DFT results

We ran r2SCAN+rVV10 on monolayer MoS2 on RuO2(110) and found that its unrelaxed work of separation is 0.440 J/m², its spacing is 2.34 Å, its work function of the contact is 5.51 eV and its change of vacuum level on adding the sheet is -0.124 eV. When 1L SnS2 in contact with Ti (11-20) is calculated with r2SCAN+rVV10 (remark: the sheet didn't stay whole), the unrelaxed work of separation is 10.476 J/m², the spacing is 0.743 Å, the work function of the contact is 3.269 eV and the change of vacuum level on adding the sheet is 1.895 eV.